Task: estimate the r2SCAN result for tetragonal MgBe2N2 (magnesium beryllium nitride) (space group P-4m2, #115).
Answer: unit cell volume 43.05 Å³ and number of formula units Z 1

Q: What does PET-OMAD-S (machine-learned potential) give for orthorhombic ZrCuAgSi2 (zirconium copper silver silicide) (space group F222, #22)?
A: The volume of the unit cell (20 atoms) is 306.7 Å³.

Task: estimate the PBEsol result for HfSiC2 (space group P3m1).
Answer: volume of the conventional unit cell 103.6 Å³ and number of atoms in the cell 8

Q: What does PBE give for orthorhombic MgNiRuB2 (magnesium nickel ruthenium boride) (space group F222, #22)?
A: The cell volume (Z = 8) is 504.8 Å³.

Task: estimate the r2SCAN+rVV10 result for trigonal BePtSe3 (beryllium platinum selenide) (space group P3m1, #156).
Answer: unit cell volume (25 atoms) 488.8 Å³ and volume per atom 19.55 Å³

Task: estimate the LDA result for cubic Kr (space group Fm-3m, #225).
Answer: conventional cell volume (4 atoms) 151.1 Å³

Q: What does PET-OMAD-S (machine-learned potential) give for orthorhombic Ag-Sn compound Ag7Sn (space group Fmmm, #69)?
A: The volume of the conventional unit cell (Z = 4) is 554.9 Å³ and the volume per atom is 17.34 Å³.

Task: estimate the MACE-MPA-0 (machine-learned potential) result for trigonal Ge3S2Se (space group P-3m1, #164).
Answer: volume of the unit cell 126.4 Å³, number of formula units Z 1 and volume per atom 21.07 Å³

Q: What does r2SCAN give for tetragonal Zr-Ti-V compound ZrTi2V (space group P4/mmm, #123)?
A: The conventional cell volume (4 atoms) is 73.00 Å³.

Q: What does r2SCAN give for monoclinic Na2BiSbS4 (space group P2/m, #10)?
A: The volume of the conventional unit cell (8 atoms) is 187.0 Å³.

Q: What does PBE+D3(BJ) give for rhombohedral ScSb3Se3Te3 (space group R3m, #160)?
A: The cell volume (hexagonal axes) is 839.3 Å³ and the number of formula units Z is 3.

Task: estimate the SevenNet-l3i5 (machine-learned potential) result for tetragonal Ca-Pt-Ni-Ga compound CaPtNiGa2 (space group I-4m2, #119) (remark: doubtful: it relaxed to a cell whose proportions differ from the given one's by over 8%).
Answer: unit cell volume 183.4 Å³ and number of formula units Z 2

Q: What does BEEF-vdW give for orthorhombic Rb2GeSb2 (space group Ibam, #72)?
A: The cell volume V is 856.1 Å³, the number of atoms in the cell is 20 and the volume per atom is 42.81 Å³.

Q: What does PBEsol give for monoclinic ordered Zr0.5Ti0.5O2 (space group C2/m, #12)?
A: The unit cell volume is 304.6 Å³ and the number of atoms in the cell is 24.

Q: What does r2SCAN give for cubic Mn-Fe-Rh compound MnFeRh2 (space group Fm-3m, #225)?
A: The conventional cell volume is 220.2 Å³, the number of formula units Z is 4 and the volume per atom is 13.76 Å³.

Task: estimate the r2SCAN result for monoclinic MgHgZn2Se2S2 (space group Cm, #8).
Answer: cell volume V 375.3 Å³ and number of atoms in the cell 16

Task: estimate the PBEsol result for tetragonal ZrInTe (zirconium indium telluride) (space group I4/mmm, #139).
Answer: unit cell volume 279.2 Å³, number of atoms in the cell 12 and volume per atom 23.27 Å³

Q: What does r2SCAN give for hexagonal Dy-Ga-Sn compound Dy6Ga3Sn7 (space group P-6, #174)?
A: The conventional cell volume (16 atoms) is 398.6 Å³.

Task: estimate the HSE06 result for monoclinic Al2Te3 (aluminum telluride) (space group Cc, #9).
Answer: conventional cell volume 652.2 Å³ and number of atoms in the cell 20

Task: estimate the r2SCAN result for MoCoNi2 (space group Pmmn).
Answer: cell volume V 92.88 Å³ and number of atoms in the cell 8

Task: estimate the r2SCAN result for In2O3 (space group C2/m).
Answer: cell volume V 265.4 Å³, number of atoms in the cell 20 and volume per atom 13.27 Å³

Task: estimate the PBEsol result for tetragonal V-W-Fe compound V5WFe4 (space group P4/mmm, #123).
Answer: conventional cell volume (Z = 1) 120.4 Å³

Q: What does r2SCAN give for cubic Sc-Ir-In compound ScIr2In (space group Fm-3m, #225)?
A: The conventional cell volume is 264.2 Å³ and the number of atoms in the cell is 16.

Q: What does r2SCAN give for monoclinic Li5AsO5 (space group C2/m, #12)?
A: The unit cell volume is 189.9 Å³ and the number of atoms in the cell is 22.